According to r2SCAN with HSE06 band edges, Sn vacancy in Zn2SnSiN4 [Pmn21] has a transition level above valence band (+3/+2) of 0.74 eV, a transition level below conduction band (+3/+2) of 1.81 eV, a transition level above valence band (-1/-2) of 1.67 eV and a transition level below conduction band (-1/-2) of 0.88 eV.

According to r2SCAN meta-GGA, a carbon substitutional on oxygen adjacent to a zirconium substitutional on indium (CO–ZrIn) in c-indium oxide (remark: C_O–Zr_In(+7) may not be converged; the host may rearrange around C_O–Zr_In(+5); C_O–Zr_In(+5) may not be converged) has a transition level above valence band (+7/+5) of 0.07 eV.

At the HSE06 hybrid DFT level, a carbon substitutional on arsenic adjacent to an aluminum vacancy (CAs–VAl) in zinc-blende aluminum arsenide (remark: C_As–v_Al(0) can rearrange into a lower defect; C_As–v_Al can rearrange into a lower defect) shows a transition level above valence band (0/-1) of 0.37 eV and a transition level below conduction band (0/-1) of 1.72 eV.

According to HSE06 hybrid DFT, Si on Ge's site next to Y on Ge's site in alpha-quartz GeO2 [P3121] (remark: Si_Ge–Y_Ge can rearrange into a lower defect) has a transition level above valence band (0/-1) of 1.80 eV and a transition level below conduction band (0/-1) of 3.67 eV.